DFT-PBEsol gives monoclinic CdCr<sub>2</sub>C (space group Cm) (up-up-down magnetic order) a density of states within about 0.4 eV of the Fermi energy of 0.883 states/eV per atom, a spin polarisation near the Fermi level of 1.58 % and an E − E(FM start) of 0.000 meV per Cr atom. DFT-r2SCAN predicts that W3Ge5As (space group C2) (remark: without LO-TO splitting) has a highest Γ-point phonon frequency of 250 cm^-1.